{"formula": "V3Se4", "sg": "P63/m", "xc": "PET-OMat-S (machine-learned potential)", "formation enthalpy [eV per atom]": -0.73}
{"formula": "MgZn2Ga", "sg": "P4/mmm", "xc": "r2SCAN", "bulk modulus K [GPa]": 68}
{"formula": "ScPd2Pt", "sg": "P4/mmm", "xc": "r2SCAN", "DOS(E_F) (with SOC) [per eV per atom]": 0.62}
{"formula": "VRuAs", "sg": "Pnma", "xc": "r2SCAN+SOC", "MAE/V [MJ/m³]": 0.19, "E_MCA [meV per magnetic atom]": 0.051}
{"formula": "BaAsF5", "sg": "P-1", "xc": "r2SCAN", "r2SCAN band gap before spin-orbit correction [eV]": 5.92}
{"formula": "Ca2Pd4Ge3Sb", "sg": "P-4m2", "xc": "r2SCAN", "absolute value of eQV_zz/h at the antimony nucleus [MHz]": 223, "Sb NQR frequency ν_NQR (highest line) [MHz]": 66.8}
{"formula": "LiLuCu2F8", "sg": "I422", "xc": "r2SCAN+U", "net magnetization [Bohr magnetons per atom]": 0.00}
{"formula": "La4In5", "sg": "P63/mcm", "xc": "r2SCAN", "absorptive part of the interband relative permittivity at 0.5 eV": 91, "absorptive part of the interband relative permittivity at 0.75 eV": 66, "absorptive part of the interband relative permittivity at 1 eV": 47, "absorptive part of the interband relative permittivity at 1.25 eV": 36, "absorptive part of the interband relative permittivity at 1.5 eV": 31, "absorptive part of the interband relative permittivity at 2 eV": 18}
{"formula": "NiGe2", "sg": "Cmce", "case": "dilute Sb solute", "xc": "r2SCAN", "remark": "it replaces Ge; with a chemical potential of 0.0 eV for the replaced atom", "solution energy E_sol (elemental solute reference) [eV]": 0.51}
{"formula": "AgHg2GaS4", "sg": "Pmn21", "xc": "r2SCAN", "D_calc [g/cc]": 6.18, "signed distance to the hull of all other phases (positive above) [meV per atom]": 17, "cohesive energy per atom [eV per atom]": 2.73}
{"formula": "InAlTe3", "sg": "Cc", "xc": "r2SCAN+rVV10", "bulk modulus K [GPa]": 26}
{"formula": "BaGe/Si(111) metal-semiconductor junction", "xc": "r2SCAN with HSE06 band edges", "n-SBH [eV]": 0.693, "p-SBH [eV]": 0.426}
{"formula": "CaIrO3-type Al2O3", "sg": "Cmcm", "xc": "derived from r2SCAN and from AFQMC on cohesion (with the RPA's size correction)", "E_coh/V (AFQMC) [eV/Å³]": 0.752}
{"formula": "SiO2", "sg": "I-4", "xc": "r2SCAN", "density of states effective mass for electrons [m0]": 0.58, "effective density of states at the conduction band edge at room temperature [cm^-3]": 1.1e+19, "gap to the next-higher conduction band [eV]": 2.88, "valence-band hole effective mass [m0]": 9.5, "density of states effective mass of holes [m0]": 13, "hole effective density of states (Nv) at room temperature [cm^-3]": 1.1e+21}
{"formula": "Ru2Co2PtAl5", "sg": "P4mm", "case": "neutral Al vacancy defect (Vac_Al) (site 2 of 5), 40-atom supercell", "xc": "BEEF-vdW", "remark": "doubtful", "total spin moment per cell [μ_B]": 0.001}
{"formula": "Ta4VMo3", "sg": "Pmmm", "xc": "r2SCAN", "C11 [GPa]": 350, "C12 [GPa]": 148, "C13 [GPa]": 143, "C22 [GPa]": 308, "C23 [GPa]": 179, "C33 [GPa]": 312}